Calculated properties

Formula & Method & Remark & ΔV/V on formation from the elements [%] & Formation energy (E_form) [eV/atom] & Reaction energy for formation from competing phases [eV/atom] \\
\hline
Pt3In2 with cobalt occupying 4 out of 12 platinum sites and lead occupying 2 out of 8 indium sites & r2SCAN & it fails the test of stability & -2.94 & -0.269 & 0.15 \\
Co3Sn2 with 4/8 of the Sn sublattice occupied by Zn & r2SCAN & it fails the test of stability & -4.74 & 0.0778 & 0.099 \\
AgAl with 3/10 of the Al sublattice occupied by Ga & r2SCAN & - & -2.55 & -0.00528 & 0.013 \\
Ni2Ga with 1/16 of the Ni sublattice occupied by Cu & r2SCAN & it fails the test of stability & -15.2 & -0.322 & 0.0047 \\